Computed values

* Sn<sub>3</sub>SiO<sub>8</sub> in R-3, rhombohedral: DFT (r2SCAN) (remark: doubtful: two programs disagree under PBEsol) mean phonon thermal conductivity κ<sub>ph</sub> at a temperature of 300 K 8.209 W/(m K), basal-plane (⊥ c) lattice thermal conductivity at T = 300 K 7.956 W/(m K), lattice thermal conductivity parallel to c (300 K) 8.715 W/(m K), directionally averaged lattice thermal conductivity at 300 K without isotope scattering 8.374 W/(m K)
* Mn<sub>2</sub>DyO<sub>5</sub> in Pbam, orthorhombic: r²SCAN+U mean Bader effective charge Q<sub>B</sub> of Dy 2.24 e, mean Bader effective charge Q<sub>B</sub> of Mn 1.91 e, mean Bader effective charge Q<sub>B</sub> of O -1.21 e
* C15 Cr<sub>2</sub>Ta: DFT (r2SCAN) 5d orbital population per Ta atom (occupied states) 3.9, occupied Ta 5d band center relative to the Fermi level -2.51 eV, 3d orbital population per Cr atom (occupied states) 5.2, occupied Cr 3d band center relative to the Fermi level -2.23 eV
* SnAuSr<sub>2</sub> in P4/mmm, tetragonal: DFT (r2SCAN) ħω_p 3.91 eV, root-mean-square Fermi velocity 6.16 ×10⁵ m/s, product of resistivity and mean free path 22.2 ×10⁻¹⁶ Ω m², smallest principal plasma frequency 2.90 eV, maximum plasma energy ħω_p 5.39 eV, electrical resistivity times electron mean free path (ρ·λ) for transport along the best axis 13.7 ×10⁻¹⁶ Ω m²
* CuAsO4 in C2/m, Co on Cu's site, in equilibrium with the phases into which the crystal would decompose: r²SCAN+rVV10 with HSE06 band edges (remark: further charges may be stable) formation energy (E<sub>F</sub> = E<sub>g</sub>/2) 0.64 eV
* Al<sub>3</sub>Cd<sub>3</sub>SbAs<sub>2</sub>Se<sub>3</sub> in Cm, monoclinic: HISS calculated VBM–CBM gap 2.15 eV
* LiAgSn2Cl6 in R3: r²SCAN+rVV10 energy above the convex hull 35 meV per atom, cohesion energy 3.22 eV/atom, crystal density 3.61 g/cm^3, formation energy with SOC -1.249 eV/atom
* Sn<sub>2</sub>Mn<sub>3</sub>CuS<sub>8</sub> in R3m, rhombohedral: DFT (r2SCAN) square root of the c-axis mean-square displacement (MSD) of Cu at 298 K 0.108 Å, u<sub>rms</sub>,⊥c(Cu, 298 K) 0.115 Å, square root of the c-axis mean-square displacement (MSD) of Mn at 298 K 0.105 Å, u<sub>rms</sub>,⊥c(Mn, 298 K) 0.111 Å, square root of the c-axis mean-square displacement (MSD) of Sn at 298 K 0.088 Å, u<sub>rms</sub>,⊥c(Sn, 298 K) 0.099 Å
* SnZnNi in F-43m, cubic: DFT (r2SCAN) incompressibility 109 GPa
* ScWO4 in Cmmm: mBEEF average DOS within approximately ±0.2 eV of the Fermi level 0.299 states/eV per atom
* Rh<sub>5</sub>CoSc<sub>6</sub> in Cmmm, orthorhombic: DFT (r2SCAN) formation energy from the elements -0.94 eV/atom
* ErPdAs in Pnma: DFT (r2SCAN) first-neighbor distance r(Pd–As) 2.59 Å, first-neighbor distance r(Er–As) 2.87 Å
* Pt<sub>3</sub>TaLa<sub>2</sub>Si<sub>4</sub> in P-4m2, tetragonal: DFT (r2SCAN) density of electronic states at ε<sub>F</sub> 0.36 per eV per atom
* IrNa<sub>3</sub>Cl<sub>7</sub> in Cm, monoclinic: hybrid DFT (HSE06) maximum absolute site-projected moment within Ir spheres 0.59 Bohr magnetons
* AmRbS<sub>2</sub> in R-3m, rhombohedral: r²SCAN+rVV10 formation energy from the elements -1.88 eV/atom
* V3SBr4Cl3 in Cm: r²SCAN+U+rVV10 formation energy from the elements -1.18 eV/atom
* a-Al-Si-O-N (cation ratio Al:Si = 74:26, N/(N+O) = 0.43): r²SCAN+rVV10 (remark: a learned potential made the glass) Cahill-Watson-Pohl minimum thermal conductivity at T = 300 K 1.5 W/(m K), κ<sub>min</sub> (Cahill-Pohl, high-T limit) 2.0 W/(m K), longitudinal elastic wave speed 8.68 km s⁻¹, transverse speed of sound 4.82 km s⁻¹
* trigonal Sb<sub>2</sub>Te(0001) on hafnium oxide (010) (Pbca): r²SCAN+rVV10 with HSE06 band edges (remark: this method failed a lab check: a barrier's change between two metals on one substrate) E<sub>c</sub> − E<sub>F</sub> at the interface 2.21 eV, E<sub>F</sub> − E<sub>v</sub> at the interface 3.80 eV
* Pt<sub>6</sub>PdNi<sub>5</sub> in Immm, orthorhombic: DFT (r2SCAN) spontaneous magnetization 0.51 T, spin polarization at the Fermi level -61 %
* P2O5 in Fdd2, holes: HSE06 + SOC (remark: The holes are so heavy that they may hop rather than move in bands, which the calculation assumes) thermopower at 900 K for a doping level of 1e+18 cm⁻³ 911 μV/K, thermopower at 900 K for a doping level of 1e+19 cm⁻³ 712 μV/K, thermopower at 900 K for a doping level of 1e+20 cm⁻³ 514 μV/K, thermopower at 900 K for a doping level of 1e+21 cm⁻³ 317 μV/K
* Ga<sub>2</sub>BaB<sub>2</sub>O<sub>7</sub> in Cmcm, orthorhombic: r²SCAN shifted to the HSE06 gap photon energy hν at the 1 per micron onset of direct absorption 6.14 eV, calculated offset of the absorption onset above the band gap 0.11 eV, photon energy hν at the 10 per micron onset of direct absorption 7.02 eV, optical absorption coefficient for vertical transitions at a wavelength of 589 nm 0.00 per μm, maximum theoretical PV efficiency for a 0.5-micrometer-thick absorber (direct absorption only) 0.0 %
* TaW2B3 in Cmcm: r²SCAN+D4 incompressibility 345 GPa
* ZrTi2Ni9 in R-3m: DFT (r2SCAN) square root of the c-axis mean-square displacement (MSD) of Zr at 298 K 0.063 Å, u<sub>rms</sub>,⊥c(Zr, 298 K) 0.058 Å, square root of the c-axis mean-square displacement (MSD) of Ti at 298 K 0.069 Å, u<sub>rms</sub>,⊥c(Ti, 298 K) 0.067 Å, square root of the c-axis mean-square displacement (MSD) of Ni at 298 K 0.066 Å, u<sub>rms</sub>,⊥c(Ni, 298 K) 0.067 Å
* InSbS3 in Pnma, In on Sb's site, in the growth that favours it most: r²SCAN+rVV10 with HSE06 band edges formation energy (E<sub>F</sub> = E<sub>g</sub>/2) 0.72 eV